Computed values

* Pb2InNpBr8 (space group P2/m): r2SCAN+rVV10 unit-cell volume (12 atoms) 441.4 Å³
* WMo3C4 (space group Imm2): MACE-MPA-0 (machine-learned potential) unit-cell volume 164.5 Å³, number of formula units Z 2, volume per atom 10.28 Å³
* Bi4Te3S3 (space group Pmn2_1): r2SCAN+D3(BJ) unit-cell volume 627.4 Å³, number of formula units Z 2
* beta-LiAl (space group Fd-3m): r2SCAN+D3(BJ)-ATM unit-cell volume (16 atoms) 250.3 Å³
* fluorite-type CoSi2: PBEsol unit-cell volume 149.9 Å³, number of formula units Z 4
* ZrNbV2N4 (space group P4/mmm): PBEsol unit-cell volume (8 atoms) 79.94 Å³
* Ti2Ni3Bi3 (space group Cc): r2SCAN+rVV10 unit-cell volume (Z = 4) 635.8 Å³
* RuNiCu (space group I4mm): SevenNet-0 (machine-learned potential) unit-cell volume (Z = 2) 73.39 Å³
* CsHO (space group Cmc2_1): PET-MAD-S 1.6 (machine-learned potential) unit-cell volume 220.2 Å³, number of atoms in the cell 12
* hexagonal Gd2O3 (space group P-3m1): MACE-MPA-0 (machine-learned potential) unit-cell volume 72.16 Å³, number of atoms in the cell 5, volume per atom 14.43 Å³
* NbNi (space group P4/mmm): LDA unit-cell volume 26.80 Å³, number of formula units Z 1, volume per atom 13.40 Å³
* ThCoSi3 (space group I4mm): r2SCAN+rVV10 unit-cell volume (10 atoms) 162.1 Å³, volume per atom 16.21 Å³